Formula	Symmetry	Method	Electronic DOS at the Fermi energy [per eV per atom]
tetragonal Sr2Pd4GeBi3	P-4m2	r2SCAN	0.52